First-principles data

Formula & Symmetry & System & Functional & Result \\
\hline
Rb$_{2}$NaLuBr$_{6}$ & P2$_{1}$/c & - & r²SCAN+rVV10 & average volume per atom 31.8 Å3/atom \\
NbWS$_{4}$ & Pmma & 2D slab, 1L & rev-vdW-DF2 & cleaving energy 0.40 J/m^2 \\
C$_{6}$P$_{2}$O$_{5}$ & P321 & - & r²SCAN+rVV10 & mass density 2.17 g/cm³; formation energy ΔE$_{cp}$ relative to the most competing phases 101 meV/atom; E$_{coh}$ 6.26 eV/atom; N(E$_{F}$) 0.00 per eV per atom \\
SrRhP & P63/mmc & - & r²SCAN & average volume per atom 21.5 Å3/atom \\